Computed values

crystal  space group  functional  result
Na2TeO4  Pbcn, no. 60  r²SCAN  unit cell volume 363.4 Å³; number of formula units Z 4
MgSnSb2  I-42d  PBE  unit cell volume (16 atoms) 572.5 Å³
rubidium indium sulfide (RbInS2)  C2/c, no. 15  PBE  cell volume (Z = 16) 1997 Å³
Mg6GeO8  Fm-3m, no. 225  HSE06  volume of the conventional unit cell 589.2 Å³; number of atoms in the cell 60; volume per atom 9.820 Å³
W3MoRu2  P4/mmm  SCAN  unit-cell volume 88.90 Å³; number of formula units Z 1
thortveitite-type Sc2Ge2O7  -  r²SCAN  unit-cell volume (22 atoms) 276.2 Å³
ordered LiTa0.5Nb0.5O3  R3, no. 146  PBEsol  cell volume (hexagonal axes) 315.3 Å³; number of atoms in the cell 30
titanium molybdenum nitride (TiMoN2)  P-3m1, no. 164  PBEsol  unit-cell volume (4 atoms) 38.38 Å³; volume per atom 9.596 Å³
calcium titanium vanadium nitride (Ca3Ti2VN6)  P-3m1, no. 164  r²SCAN  cell volume V (12 atoms) 135.6 Å³
hcp Nb  P63/mmc  TM  unit cell volume 36.62 Å³; number of atoms in the cell 2
copper oxide (CuO)  P42/mmc, no. 131  LDA  volume of the unit cell 41.35 Å³; number of formula units Z 2
SrHfSe3  Cmcm  MACE-MPA-0 (machine-learned potential)  unit cell volume 1087 Å³; number of atoms in the cell 40
barium calcium titanium oxide (BaCaTi2O6)  P4mm, no. 99  SevenNet-0 (machine-learned potential)  volume of the conventional unit cell 129.0 Å³; number of formula units Z 1
SnGeSi3  C2/m, no. 12  GFN1-xTB (tight binding)  volume of the unit cell 483.7 Å³; number of formula units Z 4
Al2NAs  Pmn21, no. 31  PBE  cell volume V 125.9 Å³; number of atoms in the cell 8
TlMgBiBr6  P312  r²SCAN  unit cell volume 322.5 Å³; number of atoms in the cell 9
wurtzite CdS  P63mc  PBE  unit cell volume (4 atoms) 104.9 Å³; volume per atom 26.22 Å³
ZrHf3Si3Ge  Pm  vdW-DF-cx  cell volume V (8 atoms) 138.7 Å³; volume per atom 17.34 Å³
MnFe5Pd2  I4/mmm  PBEsol  unit cell volume 201.0 Å³; number of atoms in the cell 16
intermetallic ZrAgCd2  P4/mmm, no. 123  MACE-MPA-0 (machine-learned potential)  cell volume 84.59 Å³; number of atoms in the cell 4
B2 YIn  Pm-3m  PBE  unit cell volume (2 atoms) 53.42 Å³
intermetallic TiAl2Ru3  P4/mmm, no. 123  r²SCAN  conventional cell volume 81.98 Å³; number of formula units Z 1
AgMnO3  Cmmm  r2SCAN+U  cell volume V 217.2 Å³; number of atoms in the cell 20; volume per atom 10.86 Å³
zinc platinum oxide (Zn2Pt3O8)  P4332, no. 212  r²SCAN  volume of the conventional unit cell (Z = 4) 610.0 Å³